Calculated properties

- BaCu(PO₄)Cl in P2₁2₁2₁, No. 19: r2SCAN+U field gradient Vzz (Ba) -6.84 ×10²¹ V/m², field gradient's asymmetry (Ba) 0.54, quadrupole coupling size (Ba) 39.0 MHz, highest NQR line (Ba) 20.4 MHz, field gradient Vzz (Cu) -17.8 ×10²¹ V/m², field gradient's asymmetry (Cu) 0.13
- MgHgZn2Te4 in P3m1, -1% biaxial strain in the (0001) plane: r²SCAN (remark: without LO-TO splitting) highest zone-center phonon 278 cm⁻¹
- Ni₂PdSb₆ in P-31m, No. 162: PBEsol+SOC plasma energy 3.5 eV, root mean square Fermi speed 0.52 ×10⁶ m/s, states of both spins at Fermi level 0.38 per eV per atom, electron phonon coupling lambda 0.25, transport electron phonon coupling 0.26, phonon energy below which half of the transport coupling lies 13 meV
- Ag₄Te₃Se₂ in C2/m, No. 12: r2SCAN+rVV10 unscreened plasma energy of free electrons 2.39 eV, least unscreened plasma energy over polarisations 1.25 eV, lowest plasmon 13.48 eV, sunlight absorbed by an opaque piece 57 %, width of hyperbolic range 0.00 eV
- AgZn₂AlTe₄ in I-42m, No. 121, Si_Al center, under the most favorable growth conditions for the defect: r2SCAN+rVV10 with HSE06 band edges (remark: further charges may be stable) formation energy with Fermi level in mid gap 0.76 eV
- wurtz-stannite copper zinc silicon sulfide: r2SCAN+rVV10 bulk modulus 90 GPa
- Sc2AgSi2 in P4/mbm, (211) surface: r2SCAN+rVV10 work function 4.02 eV
- RbSr₂PuO₅ in Immm, No. 71: r²SCAN electron effective mass 42.00 electron masses
- CuMgGe₂O₆ in C2/c, No. 15: HSE calculated band gap 3.72 eV
- KCd(CO₃)F in P-6c2, No. 188, hole carriers: r2SCAN+SOC (remark: The holes are so heavy that they may hop rather than move in bands, which the calculation assumes) Seebeck coefficient at 300 K (doping 1e+18 per cm³) 834 μV/K, Seebeck coefficient at 300 K (doping 1e+19 per cm³) 636 μV/K, Seebeck coefficient at 300 K (doping 1e+20 per cm³) 437 μV/K, Seebeck coefficient at 300 K (doping 1e+21 per cm³) 236 μV/K
- SbTe₃ in P4/mmm, No. 123: r2SCAN+rVV10 permittivity at 633 nm (ε1) -33, permittivity at 633 nm (ε2) 5.4
- NH₄LuP₂O₇ in P2₁/c, No. 14: r²SCAN electrons per atom (filled shells, N 2p) 4.2, band centre from the valence band top (filled shells, N 2p) -7.12 eV, electrons per atom (filled shells, H 1s) 0.4, band centre from the valence band top (filled shells, H 1s) -7.17 eV, electrons per atom (filled shells, Lu 5d) 1.2, band centre from the valence band top (filled shells, Lu 5d) -3.34 eV
- Cs2Os2OF10 in P2/c: r²SCAN largest spin moment within a sphere 1.18 μB, best other order less best altermagnet -0.2 meV per magnetic atom
- CaCu5-type YbNi₅: r²SCAN magnetic moment 0.46 μB per atom; vs measured: saturation moment per atom 0.6 μB (CaCu5 type, along c, saturation moment per rare earth ion, Ni non-magnetic)
- Mg₅InGa₆ in Immm, No. 71: r²SCAN (remark: metallic, and in good metals electrons carry most of the heat) bulk over shear modulus 2.63, longitudinal sound speed 4.13 km/s, transverse sound speed 2.07 km/s, mean sound speed 2.32 km/s, Debye temperature 259 K, minimum lattice thermal conductivity 0.65 W/(m K)
- NaLa₂TaO₆ in P2₁/c, No. 14: HSE calculated least direct gap 5.86 eV